Q: What does r²SCAN+rVV10 give for Ca(OH)2 on WSe2?
A: The binding energy is 13.6 meV/Å², the spacing is 2.46 Å and the interface dipole is -0.139 eV.

Q: What does r2SCAN meta-GGA give for monoclinic La3Cu4Al2 (space group C2/m)?
A: The width of hyperbolic range is 0.00 eV and the mean interband ε2 from 800 to 2500 nm is 50.